DFT (PBEsol) gives MgZn3Ag2F10 (Cm, #8) a unit cell volume (32 atoms) of 410.5 Å³.
r2SCANh predicts that K4NaNb5O15 (Pm) has a volume of the unit cell (50 atoms) of 640.0 Å³.
r2SCAN+rVV10 predicts that cubic zirconium oxide sulfide has a unit cell volume (12 atoms) of 185.8 Å³.
DFT (PBEsol) gives InGa5As2P4 (P1, #1) a volume of the conventional unit cell (Z = 1) of 260.4 Å³.
hybrid DFT (HSE06) gives Cd2Mg3ZnTe6 (P1, #1) a volume of the conventional unit cell (Z = 1) of 401.2 Å³.
MACE-MPA-0 (machine-learned potential) predicts that HfV3SiC2 (Cmcm, #63) has a unit cell volume (Z = 4) of 335.5 Å³.
hybrid DFT (HSE06) predicts that MgHf2Au3 (P4/mmm, #123) has a cell volume of 113.6 Å³ and a number of formula units Z of 1.
PET-OMat-S (machine-learned potential) gives Ru6Co4CuNi (P3m1, #156) a conventional cell volume (Z = 1) of 151.8 Å³.
hybrid DFT (HSE06) gives Pb5STe2Se2 (Imm2) a cell volume (20 atoms) of 617.9 Å³.
r2SCAN+rVV10 predicts that CaIr2Ge2 (I4/mmm) has a cell volume (Z = 2) of 177.2 Å³.
vdW-DF-cx predicts that ZrWS4 (P2/m, #10) has a unit-cell volume of 114.1 Å³, a number of formula units Z of 1 and a volume per atom of 19.02 Å³.
DFT (PBEsol) predicts that VCrO2 (R-3m) (remark: not the ground state) has a unit cell volume (hexagonal axes, Z = 3) of 121.1 Å³ and a volume per atom of 10.09 Å³.
DFT (PBEsol) predicts that AlV (P-6m2, #187) has a volume of the conventional unit cell of 28.42 Å³, a number of formula units Z of 1 and a volume per atom of 14.21 Å³.
MACE-MPA-0 (machine-learned potential) gives Fe2Rh3Cu (P-3m1, #164) a conventional cell volume (Z = 2) of 161.8 Å³.
DFT (r2SCAN) gives SnTe3O8 (Ia-3, #206) a volume of the unit cell of 1427 Å³ and a number of atoms in the cell of 96.
DFT (r2SCAN) predicts that MnCoRhSb (F-43m, #216) has a unit cell volume of 234.7 Å³ and a number of formula units Z of 4.